DFT results

Cd3ZnSe4 (space group P-43m) was studied in TASK, where its theoretical band-gap energy equals 2.11 eV.
Within DFT-r2SCAN, a random substitutional alloy of Cu0.492Al0.508 (space group Fm-3m) is found to have a V/N of 13.3 A^3/atom.
Within r2SCAN+rVV10, InGeAsS (space group P3m1) is found to have an electron effective mass in the ab plane of 0.21 m_e and an effective electron mass in the c direction of 0.28 m_e.
Within DFT-r2SCAN, calcium iridium antimonide (CaIr4Sb12) (space group Im-3) is found to have a 11 component of the elastic stiffness tensor in Voigt notation of 204 GPa, a 12 component of the elastic stiffness tensor in Voigt notation of 50.3 GPa and a 44 component of the elastic stiffness tensor in Voigt notation of 46.3 GPa.
Within DFT-r2SCAN, intermetallic Sr5Au2In (space group I4/mcm) is found to have a 400–700 nm absorption cross section per volume of a sphere in water in the small-particle limit of 52 μm²/μm³ and a 700–1350 nm absorption cross section per volume of a sphere in water in the small-particle limit of 7.3 μm²/μm³.
iron aluminum nitride (Fe7Al27N34) (space group C222) was studied in r2SCAN, by a search for non-collinear orders, where its total magnetization from a noncollinear calculation equals 1.58 μB per formula unit.
Within MS2, Reuss's bound, as under hydrostatic pressure, rutile GeO2 (space group P42/mnm) is found to have a K0 of 229 GPa. Measurements on it find a bulk modulus of 258 GPa (rutile, K' assumed 7).
Within DFT-r2SCAN, Sr6Cr2Ge3WO18 (space group P-3m1) is found to have a V/N of 11.5 A^3/atom.
Within r2SCAN+rVV10 with HSE06 band edges, the point defect Ge_{Sb} in orthorhombic Sb2Se3 (space group Pnma) (site 4c at 0.36 0.25 0.96, in the growth that favours it most) is found to have a defect formation energy E^f for a mid-gap Fermi level of 0.31 eV.
Within r2SCAN+rVV10, Y4Te3S (space group R-3m) is found to have a 400–700 nm absorption cross section per volume of a sphere in water in the small-particle limit of 31 μm²/μm³ and a 700–1350 nm absorption cross section per volume of a sphere in water in the small-particle limit of 8.8 μm²/μm³.
strontium protactinium bromide (SrPaBr6) (space group C2/c) was studied in r2SCAN+rVV10, where its Vzz at the Sr nucleus equals 2.28 ×10²¹ V/m², its quadrupole asymmetry parameter for strontium equals 0.40, its absolute value of eQV_zz/h at the strontium nucleus equals 16.8 MHz and its highest ν_NQR(Sr) equals 2.76 MHz.
Within GFN1-xTB (tight binding), Ga2Al2P3Sb (space group R3m) is found to have a minimum optical phonon frequency ω_min at the Γ point (imaginary modes negative) of 27.88 cm-1.